Nb1 Ta1 W2 (F-43m, No. 216)
functional: PBEsol
lowest optical phonon at the zone centre (negative if imaginary): 164.0 cm⁻¹
mean linear thermal expansion coefficient at 300 K: 5.342 10⁻⁶/K
mean Grüneisen parameter at 300 K: 1.712
heat capacity at constant pressure at 300 K: 97.16 J/(mol K)
entropy at 298.15 K: 132.88 J/(mol K)